compound & space group & method & result \\
\hline
Rb2Li2SnO4 & C2/m & r²SCAN & energy spacing of the two uppermost valence bands 0.26 eV \\
monoclinic Fr$_{2}$CrCl$_{5}$·4H$_{2}$O & No. 15 & r2SCAN+U & formation energy per atom -1.43 eV per atom \\
Ge2Sn3ZnO6 & P4mm & LDA & calculated E$_{g}$ (direct) 1.169 eV \\
Gd4OsCl4 & C2/c & r2SCAN+rVV10 & occupation n_5d per Gd atom 1.9; barycentre of the filled part of the Gd 5d band referenced to the valence band edge E$_{v}$ -2.62 eV; occupation n_4f per Gd atom 7.1; barycentre of the filled part of the Gd 4f band referenced to the valence band edge E$_{v}$ -5.72 eV; occupation n_5d per Os atom 6.9; barycentre of the filled part of the Os 5d band referenced to the valence band edge E$_{v}$ -2.34 eV \\